DFT results

formula	symmetry	case	theory	remark	result
CaCu₃Ni₂W₂O₁₂	Pn3̄	-	r2SCAN	-	formation energy -1.76 eV per atom
CoSi₂ (111)/HfSe₂ monolayer	-	-	r2SCAN+rVV10	-	unrelaxed work of separation 0.526 J/m²; spacing 2.66 Å; work function of the contact 5.18 eV; change of vacuum level on adding the sheet -0.320 eV
FeSnF₄	P1̄	-	r2SCAN+U	-	energy above hull 19 meV/atom; density 4.98 g/cm³; formation energy with spin-orbit coupling -2.454 eV/atom
Fe₃Co₄Rh	P4/mbm	-	r2SCAN	-	volume 11.8 Å³ per atom
PdIn₆Sn₂	Amm2	-	r2SCAN	-	unscreened plasma energy of free electrons 5.67 eV; least unscreened plasma energy over polarisations 4.91 eV; lowest plasmon 12.09 eV; plasmonic quality −ε1/ε2 at 633 nm 1.3; sunlight absorbed by an opaque piece 19 %; daylight through a 10 nm film 14 %
CdInSbTe	R3m	-	PBEsol	-	bulk modulus 42 GPa
Li₃Ca₂SbO₆	C2/m	-	r2SCAN	-	volume 11.6 Å³ per atom
CuAu-I ordered In₀.₅Ga₀.₅As	-	substitutional S on the As site neighboring substitutional Be on the Ga site, ordered alloy	HSE06	shallow levels aren't counted	only stable charge 0 e